DFT results

| compound | symmetry | experiment | method | result |
|---|---|---|---|---|
| CaNiIn$_{2}$ | Cmcm | - | r2SCAN | isochoric heat capacity (50 K) 38.8 J/(mol K); isochoric heat capacity (100 K) 74.4 J/(mol K); isochoric heat capacity (200 K) 92.0 J/(mol K); isochoric heat capacity (298 K) 96.4 J/(mol K); isochoric heat capacity (600 K) 98.8 J/(mol K); isochoric heat capacity (1000 K) 99.6 J/(mol K) |
| LiBeBO$_{3}$ | P$\bar{1}$ | - | r2SCAN | isochoric heat capacity (50 K) 4.8 J/(mol K); isochoric heat capacity (100 K) 21.0 J/(mol K); isochoric heat capacity (200 K) 57.0 J/(mol K); isochoric heat capacity (298 K) 83.4 J/(mol K); isochoric heat capacity (600 K) 123.0 J/(mol K); isochoric heat capacity (1000 K) 138.6 J/(mol K) |
| Ca2NbWO6 | P21/c | - | r²SCAN+U | isochoric heat capacity (50 K) 27 J/(mol K); isochoric heat capacity (100 K) 84 J/(mol K); isochoric heat capacity (200 K) 161 J/(mol K); isochoric heat capacity (298 K) 198 J/(mol K); isochoric heat capacity (600 K) 234 J/(mol K); isochoric heat capacity (1000 K) 243 J/(mol K) |
| SrMnO(BO$_{3}$) | Pnma | - | r²SCAN+U | isochoric heat capacity (50 K) 18.2 J/(mol K); isochoric heat capacity (100 K) 51.1 J/(mol K); isochoric heat capacity (200 K) 94.5 J/(mol K); isochoric heat capacity (298 K) 119.7 J/(mol K); isochoric heat capacity (600 K) 153.3 J/(mol K); isochoric heat capacity (1000 K) 165.9 J/(mol K) |
| Sc$_{6}$Pd$_{7}$Al$_{16}$ | Fm$\bar{3}$m | - | r2SCAN | isochoric heat capacity (50 K) 130 J/(mol K); isochoric heat capacity (100 K) 362 J/(mol K); isochoric heat capacity (200 K) 583 J/(mol K); isochoric heat capacity (298 K) 652 J/(mol K); isochoric heat capacity (600 K) 705 J/(mol K); isochoric heat capacity (1000 K) 716 J/(mol K) |
| ordered MgTe$_{0.25}$Se$_{0.5}$S$_{0.25}$ | P$\bar{4}$m2 | - | r²SCAN+rVV10 | isochoric heat capacity (50 K) 13.6 J/(mol K); isochoric heat capacity (100 K) 27.4 J/(mol K); isochoric heat capacity (200 K) 41.2 J/(mol K); isochoric heat capacity (298 K) 45.6 J/(mol K); isochoric heat capacity (600 K) 48.8 J/(mol K); isochoric heat capacity (1000 K) 49.4 J/(mol K) |
| Mn$_{3}$VO$_{8}$ | Cmc2$_{1}$ | - | r²SCAN+U | isochoric heat capacity (100 K) 53 J/(mol K); isochoric heat capacity (200 K) 149 J/(mol K); isochoric heat capacity (298 K) 209 J/(mol K); isochoric heat capacity (600 K) 271 J/(mol K); isochoric heat capacity (1000 K) 289 J/(mol K) |
| kesterite Ag$_{2}$ZnSnTe$_{4}$ | - | - | r²SCAN+rVV10 | isochoric heat capacity (50 K) 102.4 J/(mol K); isochoric heat capacity (100 K) 159.2 J/(mol K); isochoric heat capacity (200 K) 188.0 J/(mol K); isochoric heat capacity (298 K) 194.4 J/(mol K); isochoric heat capacity (600 K) 198.4 J/(mol K); isochoric heat capacity (1000 K) 199.2 J/(mol K) |
| CaY3Mn4O12 | Pm | - | r²SCAN+U | isochoric heat capacity (50 K) 40 J/(mol K); isochoric heat capacity (100 K) 146 J/(mol K); isochoric heat capacity (200 K) 316 J/(mol K); isochoric heat capacity (298 K) 398 J/(mol K); isochoric heat capacity (600 K) 470 J/(mol K); isochoric heat capacity (1000 K) 488 J/(mol K) |
| dysprosium oxysulfate (Dy2O2(SO4)) | C2/c | - | r2SCAN | isochoric heat capacity (50 K) 28.8 J/(mol K); isochoric heat capacity (100 K) 71.1 J/(mol K); isochoric heat capacity (200 K) 125.1 J/(mol K); isochoric heat capacity (298 K) 156.6 J/(mol K); isochoric heat capacity (600 K) 198.9 J/(mol K); isochoric heat capacity (1000 K) 214.2 J/(mol K) |
| Y$_{2}$PtN$_{2}$ | I4/mmm | - | r2SCAN | isochoric heat capacity (50 K) 24.5 J/(mol K); isochoric heat capacity (100 K) 54.5 J/(mol K); isochoric heat capacity (200 K) 88.5 J/(mol K); isochoric heat capacity (298 K) 104.0 J/(mol K); isochoric heat capacity (600 K) 118.5 J/(mol K); isochoric heat capacity (1000 K) 122.5 J/(mol K) |
| MnSbSe$_{2}$Br | Pnma | - | r²SCAN+rVV10 | isochoric heat capacity (50 K) 55.5 J/(mol K); isochoric heat capacity (100 K) 95.0 J/(mol K); isochoric heat capacity (200 K) 116.0 J/(mol K); isochoric heat capacity (298 K) 120.5 J/(mol K); isochoric heat capacity (600 K) 123.5 J/(mol K); isochoric heat capacity (1000 K) 124.5 J/(mol K) |
| Zn$_{3}$CrN$_{4}$ | Pmn2$_{1}$ | - | r2SCAN | isochoric heat capacity (50 K) 23.2 J/(mol K); isochoric heat capacity (100 K) 62.4 J/(mol K); isochoric heat capacity (200 K) 115.2 J/(mol K); isochoric heat capacity (298 K) 146.4 J/(mol K); isochoric heat capacity (600 K) 182.4 J/(mol K); isochoric heat capacity (1000 K) 192.8 J/(mol K) |
| AgCoPdO$_{4}$ | Imma | - | r²SCAN+U | isochoric heat capacity (50 K) 20.3 J/(mol K); isochoric heat capacity (100 K) 46.9 J/(mol K); isochoric heat capacity (200 K) 97.3 J/(mol K); isochoric heat capacity (298 K) 128.8 J/(mol K); isochoric heat capacity (600 K) 160.3 J/(mol K); isochoric heat capacity (1000 K) 169.4 J/(mol K) |
| AgAuS$_{4}$ | P2/c | - | r2SCAN | isochoric heat capacity (50 K) 46.8 J/(mol K); isochoric heat capacity (100 K) 84.0 J/(mol K); isochoric heat capacity (200 K) 121.2 J/(mol K); isochoric heat capacity (298 K) 135.0 J/(mol K); isochoric heat capacity (600 K) 145.8 J/(mol K); isochoric heat capacity (1000 K) 148.2 J/(mol K) |
| Ba$_{2}$CoNbO$_{6}$ | I4/mmm | - | r²SCAN+U | isochoric heat capacity (50 K) 37 J/(mol K); isochoric heat capacity (100 K) 97 J/(mol K); isochoric heat capacity (200 K) 172 J/(mol K); isochoric heat capacity (298 K) 205 J/(mol K); isochoric heat capacity (600 K) 236 J/(mol K); isochoric heat capacity (1000 K) 244 J/(mol K) |
| Ba(OH)Br·2H$_{2}$O | P4/nmm | - | r²SCAN+rVV10 | isochoric heat capacity (50 K) 40 J/(mol K); isochoric heat capacity (100 K) 78 J/(mol K); isochoric heat capacity (200 K) 115 J/(mol K); isochoric heat capacity (298 K) 137 J/(mol K); isochoric heat capacity (600 K) 176 J/(mol K); isochoric heat capacity (1000 K) 203 J/(mol K) |
| Sr2Ni2ZrS5 | C2/m | - | r2SCAN | isochoric heat capacity (50 K) 67 J/(mol K); isochoric heat capacity (100 K) 146 J/(mol K); isochoric heat capacity (200 K) 211 J/(mol K); isochoric heat capacity (298 K) 231 J/(mol K); isochoric heat capacity (600 K) 245 J/(mol K); isochoric heat capacity (1000 K) 248 J/(mol K) |
| Pb$_{2}$Ge(SeO$_{3}$)$_{4}$ | P2$_{1}$/c | - | r2SCAN | isochoric heat capacity (50 K) 91 J/(mol K); isochoric heat capacity (100 K) 180 J/(mol K); isochoric heat capacity (200 K) 296 J/(mol K); isochoric heat capacity (298 K) 363 J/(mol K); isochoric heat capacity (600 K) 437 J/(mol K); isochoric heat capacity (1000 K) 460 J/(mol K) |
| CuRhSiS$_{4}$ | Imma | - | r2SCAN | isochoric heat capacity (50 K) 20.3 J/(mol K); isochoric heat capacity (100 K) 64.4 J/(mol K); isochoric heat capacity (200 K) 125.3 J/(mol K); isochoric heat capacity (298 K) 149.1 J/(mol K); isochoric heat capacity (600 K) 167.3 J/(mol K); isochoric heat capacity (1000 K) 172.2 J/(mol K) |
| NaLiS | P4/nmm | - | r2SCAN | isochoric heat capacity (50 K) 12.0 J/(mol K); isochoric heat capacity (100 K) 34.8 J/(mol K); isochoric heat capacity (200 K) 57.6 J/(mol K); isochoric heat capacity (298 K) 66.0 J/(mol K); isochoric heat capacity (600 K) 72.3 J/(mol K); isochoric heat capacity (1000 K) 73.8 J/(mol K) |
| ilmenite-type MnGeO3 | R-3 | - | r²SCAN+U | isochoric heat capacity (50 K) 10.0 J/(mol K); isochoric heat capacity (100 K) 33.0 J/(mol K); isochoric heat capacity (200 K) 71.5 J/(mol K); isochoric heat capacity (298 K) 93.0 J/(mol K); isochoric heat capacity (600 K) 115.0 J/(mol K); isochoric heat capacity (1000 K) 121.0 J/(mol K) |
| dineodymium trisulfide (Nd2S3) | Pnma | Nd2S3 (phase not stated): heat capacity = 29.281 cal/(mol K) (298 K) | r2SCAN | isochoric heat capacity (50 K) 32.5 J/(mol K); isochoric heat capacity (100 K) 74.0 J/(mol K); isochoric heat capacity (200 K) 107.0 J/(mol K); isochoric heat capacity (298 K) 116.0 J/(mol K); isochoric heat capacity (600 K) 122.5 J/(mol K); isochoric heat capacity (1000 K) 124.0 J/(mol K) |
| Cs3InO3 | P21/c | - | r²SCAN+rVV10 | isochoric heat capacity (50 K) 74.9 J/(mol K); isochoric heat capacity (100 K) 114.1 J/(mol K); isochoric heat capacity (200 K) 145.6 J/(mol K); isochoric heat capacity (298 K) 158.2 J/(mol K); isochoric heat capacity (600 K) 170.1 J/(mol K); isochoric heat capacity (1000 K) 172.9 J/(mol K) |
| Ca3InN3 | Cmcm | - | r2SCAN | isochoric heat capacity (50 K) 24.5 J/(mol K); isochoric heat capacity (100 K) 70.0 J/(mol K); isochoric heat capacity (200 K) 124.6 J/(mol K); isochoric heat capacity (298 K) 147.0 J/(mol K); isochoric heat capacity (600 K) 166.6 J/(mol K); isochoric heat capacity (1000 K) 171.5 J/(mol K) |
| β-barium metaphosphate (BaP2O6) | - | - | r2SCAN | isochoric heat capacity (50 K) 34.2 J/(mol K); isochoric heat capacity (100 K) 70.2 J/(mol K); isochoric heat capacity (200 K) 116.1 J/(mol K); isochoric heat capacity (298 K) 145.8 J/(mol K); isochoric heat capacity (600 K) 191.7 J/(mol K); isochoric heat capacity (1000 K) 210.6 J/(mol K) |
| LaCu$_{7}$O$_{12}$ | Im$\bar{3}$ | - | r2SCAN | isochoric heat capacity (50 K) 34 J/(mol K); isochoric heat capacity (100 K) 130 J/(mol K); isochoric heat capacity (200 K) 294 J/(mol K); isochoric heat capacity (298 K) 380 J/(mol K); isochoric heat capacity (600 K) 464 J/(mol K); isochoric heat capacity (1000 K) 486 J/(mol K) |
| Ba$_{2}$YWO$_{6}$ | P4$_{2}$/m | - | r²SCAN+U | isochoric heat capacity (50 K) 53 J/(mol K); isochoric heat capacity (100 K) 114 J/(mol K); isochoric heat capacity (200 K) 178 J/(mol K); isochoric heat capacity (298 K) 208 J/(mol K); isochoric heat capacity (600 K) 237 J/(mol K); isochoric heat capacity (1000 K) 245 J/(mol K) |
| AgCuCdSiS$_{4}$ | I$\bar{4}$ | - | r2SCAN | isochoric heat capacity (50 K) 60.0 J/(mol K); isochoric heat capacity (100 K) 107.2 J/(mol K); isochoric heat capacity (200 K) 158.4 J/(mol K); isochoric heat capacity (298 K) 177.6 J/(mol K); isochoric heat capacity (600 K) 193.6 J/(mol K); isochoric heat capacity (1000 K) 197.6 J/(mol K) |
| alpha-diterbium trisulfide (Tb2S3) | - | - | r2SCAN | isochoric heat capacity (50 K) 31.5 J/(mol K); isochoric heat capacity (100 K) 71.5 J/(mol K); isochoric heat capacity (200 K) 105.5 J/(mol K); isochoric heat capacity (298 K) 115.5 J/(mol K); isochoric heat capacity (600 K) 122.0 J/(mol K); isochoric heat capacity (1000 K) 124.0 J/(mol K) |
| Cs3NaPb4 | Cmcm | - | r2SCAN | isochoric heat capacity (50 K) 149.6 J/(mol K); isochoric heat capacity (100 K) 182.4 J/(mol K); isochoric heat capacity (200 K) 194.4 J/(mol K); isochoric heat capacity (298 K) 197.6 J/(mol K); isochoric heat capacity (600 K) 199.2 J/(mol K); isochoric heat capacity (1000 K) 199.2 J/(mol K) |
| tantalum tetratelluride (TaTe4) | P4/ncc | - | r²SCAN+rVV10 | isochoric heat capacity (50 K) 57.0 J/(mol K); isochoric heat capacity (100 K) 98.0 J/(mol K); isochoric heat capacity (200 K) 117.0 J/(mol K); isochoric heat capacity (298 K) 121.0 J/(mol K); isochoric heat capacity (600 K) 124.0 J/(mol K); isochoric heat capacity (1000 K) 124.5 J/(mol K) |